Formula; Space group; Method; Cell volume V (Z = 1) [Å³]; Volume per atom [Å³]
Ca₂Ir₄ZnGa₃; P-4m2, tetragonal; DFT-r2SCAN; 180.5; 18.05